Calculations on LaPt4Al3 (space group #166) with r2SCAN meta-GGA yield an elastic stiffness C11 of 248 GPa, an elastic stiffness C12 of 122 GPa, an elastic stiffness C13 of 93.8 GPa, an elastic stiffness C33 of 184 GPa, an elastic stiffness C44 of 60.4 GPa and an elastic stiffness C14 of -0.1 GPa.
Calculations on molybdenum trioxide (space group #7) with r2SCAN+rVV10 (remark: elastically unstable) yield an elastic stiffness C44 of -72.6 GPa, an elastic stiffness C55 of 18.6 GPa, an elastic stiffness C66 of -22.0 GPa, an elastic stiffness C15 of -1.1 GPa, an elastic stiffness C25 of -25.1 GPa and an elastic stiffness C35 of -25.8 GPa.
Calculations on the (100) face of CaTe2 (space group #205) with r2SCAN+rVV10 yield a surface ionization potential (IP) of 5.43 eV.
Calculations on LaPd2Al8 (space group C2/m) with r2SCAN meta-GGA yield a La 5d PDOS at E_F (states/eV/La atom) of 0.26, a La 4f PDOS at E_F (states/eV/La atom) of 0.091, a Pd 4d PDOS at E_F (states/eV/Pd atom) of 0.068 and an Al 3p PDOS at E_F (states/eV/Al atom) of 0.14.